monoclinic SrIn2NpBr8 [P2/m, #10]
functional: r2SCAN+rVV10 shifted to the HSE06 gap
refractive index at long wavelengths: 2.12
electronic permittivity: 4.50
refractive index at 589 nm: 1.82
birefringence at long wavelengths: 0.233
birefringence at 589 nm: 0.287
onset of direct absorption at 1 per μm: 1.35 eV

CsAuZrF6 [C2], on the lattice of CsInZrF6
functional: PBEsol
remark: without LO-TO splitting
top optical phonon: 568 cm⁻¹

SnGe5 [Imm2]
functional: PBEsol
remark: without LO-TO splitting
top optical phonon: 277 cm⁻¹

tetragonal Cr2NiIr [P4/mmm, #123]
functional: r2SCAN
energy of formation: -0.1 eV per atom

triclinic C12H14CoN4O5Se2 [P-1, #2]
functional: r2SCAN+rVV10
elastic constant (C44): 3.6 GPa
elastic constant (C55): 4.0 GPa
elastic constant (C66): 4.1 GPa
elastic constant (C14): -0.4 GPa
elastic constant (C15): -1.8 GPa
elastic constant (C16): 1.1 GPa

tetragonal Ga2GeSe [I-42d, #122], interstitial H (H_i)
functional: HSE06
transition level above valence band (+1/-1): 1.04 eV
transition level below conduction band (+1/-1): 0.16 eV

chalcopyrite MgGeSb2, Ge vacancy (V_Ge), under the most favorable growth conditions for the defect
functional: r2SCAN+rVV10 with HSE06 band edges
remark: further charges may be stable
formation energy with Fermi level in mid gap: 1.31 eV

tetragonal Ca2NiN2 [I4/mmm, #139]
functional: r2SCAN+rVV10
largest spin moment on one atom: 1.121 μB

monoclinic KPd2Sb2 [C2/m, #12]
functional: r2SCAN+rVV10
states at the Fermi level per eV per atom of its element (Pd 4d): 0.24
states at the Fermi level per eV per atom of its element (Sb 5s): 0.038
states at the Fermi level per eV per atom of its element (Sb 5p): 0.50

orthorhombic CuHg2InS4 [Pmn2_1, #31], substitutional Co impurity at the Cu site (Co_Cu), under the most favorable growth conditions for the defect
functional: r2SCAN with HSE06 band edges
remark: further charges may be stable
formation energy with Fermi level in mid gap: -0.01 eV

orthorhombic Ag2SiTe2Se [Cmc2_1, #36]
functional: r2SCAN+rVV10
mean Bader charge (Ag): 0.20 e
mean Bader charge (Si): 1.29 e
mean Bader charge (Te): -0.40 e
mean Bader charge (Se): -0.90 e

huntite-type DyAl3(BO3)4
functional: r2SCAN
field gradient Vzz (Al): -0.34 ×10²¹ V/m²
field gradient's asymmetry (Al): 0.49
quadrupole coupling size (Al): 1.21 MHz
highest NQR line (Al): 0.346 MHz

C15 LaNi2 [Fd-3m]
functional: MACE-MPA-0 (machine-learned potential)
shear modulus (Hill average): 28.63 GPa
Young's modulus (Hill average): 78.47 GPa
elastic constant C11: 129.4 GPa
elastic constant C12: 86.86 GPa
elastic constant C44: 34.95 GPa
Poisson's ratio (Hill average): 0.370

Mg6ZnIn2 [P42/mnm]
functional: r2SCAN
calculated band gap: 0.0 eV

triclinic KGeTe3 [P-1, #2]
functional: r2SCAN+rVV10
bulk over shear modulus: 2.40
longitudinal sound speed: 2.44 km/s
transverse sound speed: 1.26 km/s
mean sound speed: 1.41 km/s
Debye temperature: 128 K
minimum lattice thermal conductivity: 0.26 W/(m K)

β-MgSO4
functional: r2SCAN
electron density of states mass: 0.51 m_e
effective density of conduction states at 300 K: 9.1e+18 per cm³
distance to the next conduction band: 1.48 eV
hole mass: 8.3 m_e
hole density of states mass: 18 m_e
effective density of valence states at 300 K: 1.9e+21 per cm³

triclinic BaYMgNbO6 [P1, #1]
functional: r2SCAN
largest Pockels coefficient: 4.47 pm/V
largest n3r: 38.6 pm/V
largest n3r over the permittivity along the field: 2.01 pm/V

tetragonal Ba2Cu4Sb3As [P-4m2, #115]
functional: r2SCAN
resistivity times mean free path along worst axis: 61.0 ×10⁻¹⁶ Ω m²

In2GaAlSb3P [Cm]
functional: B3PW91
calculated band gap: 0.8 eV

trigonal SnGeC [P3m1, #156]
functional: rVV10
density of states within about 0.4 eV of the Fermi level: 0.363 states/eV per atom

RbK2Cu3Bi2 [R-3m]
functional: PBEsol
elastic Debye temperature: 153.8 K

hexagonal Sc3Ni2In3 [P-62m, #189]
functional: r2SCAN
mean Bader basin volume (Sc): 11.6 Å³
mean Bader basin volume (Ni): 20.0 Å³
mean Bader basin volume (In): 25.6 Å³

Co3Ir [P63/mmc]
functional: r2SCAN
mean Bader charge (Co): 0.26 e
mean Bader charge (Ir): -0.77 e

hexagonal Pa2AgAl3 [P6_3/mmc, #194]
functional: r2SCAN
mean Bader charge (Pa): 0.69 e
mean Bader charge (Ag): -1.55 e
mean Bader charge (Al): 0.06 e

monoclinic YAuO3 [P2_1/m, #11], T/K = 300
functional: r2SCAN
median speed (heat carriers along the best direction): 2.2 km/s
median lifetime (heat carriers along the best direction): 13 ps

tetragonal Sc2IrGa [P4/mmm, #123], Mössbauer signal from 193Ir nuclei
functional: r2SCAN
isomer shift against Ir metal (Ir): 1.30 mm/s

hexagonal EuAgP [P6_3/mmc, #194]
functional: r2SCAN
energy of formation: -0.9 eV per atom

monoclinic CsNdCr2O8 [P2/c, #13]
functional: r2SCAN
nearest neighbours (Cr–O): 1.60 Å
nearest neighbours (Nd–O): 2.38 Å
nearest neighbours (Cs–O): 3.16 Å

orthorhombic In2SiF6 [Fmmm, #69]
functional: HSE06
calculated band gap: 3.0 eV

orthorhombic La3LuSe6 [Pnnm, #58]
functional: LAK
energy of formation: -2.2 eV per atom

tetragonal Ba2ZnSi2O7 [P-42_1m, #113]
functional: r2SCAN+U
density: 4.62 g/cm³
experimental value: Ba2ZnSi2O7 (C2/c): density 4.75 g/cm³ (Eu-doped)

cubic VRuAs [F-43m, #216], substitutional Sn impurity at the As site (Sn_As), under the most favorable growth conditions for the defect
functional: r2SCAN with HSE06 band edges
formation energy with Fermi level in mid gap: 0.99 eV